Simulation summary

HgGa4Sb4Te [R3m], Co on Ga's site, site 3a at 0 0 0.2, in the growth that favours it most | r2SCAN+rVV10 with HSE06 band edges (remark: further charges may be stable) | formation energy at the VBM for charge state -1: 1.76 eV | formation energy at the VBM for charge state -2: 2.49 eV